formula & space group & method & result \\
\hline
ThInPo & I4/mmm & r2SCAN & conventional cell volume (Z = 4) 373.8 Å³; volume per atom 31.15 Å³ \\
Na2PbSnO4 & P-6m2 & PBEsol & conventional cell volume (8 atoms) 127.3 Å³ \\
MgNiIn & Pnma & r2SCAN & conventional cell volume 225.6 Å³; number of atoms in the cell 12 \\
WNbC$_2$ & Imm2 & SevenNet-0 (machine-learned potential) & conventional cell volume (8 atoms) 89.22 Å³; volume per atom 11.15 Å³ \\
ZrSn$_2$S$_3$Se$_3$ & P3m1 & r2SCAN+D3(BJ) & conventional cell volume (Z = 1) 221.0 Å³ \\
Na$_2$Ti$_2$Sb$_2$O & I4/mmm & B3LYP & conventional cell volume 299.2 Å³; number of atoms in the cell 14; volume per atom 21.37 Å³ \\
CuMg2AlSe4 & I-42m & r2SCAN & conventional cell volume 382.2 Å³; number of atoms in the cell 16 \\
Cs2YAuCl6 & Fm-3m & PBE & conventional cell volume 1273 Å³; number of atoms in the cell 40 \\